First-principles data

Compound  Symmetry  Theory  Cell volume V (24 atoms) [Å³]
ZrZnCu4  F-43m  OFR2  321.0